First-principles data

LAK predicts that Sr6AsP2At3 (space group C2/c) (remark: doubtful: it includes the strain energy of another functional's geometry) has a ΔE relative to the C2/m ordered structure (67% unlike pairs) of 0.003 meV per atom.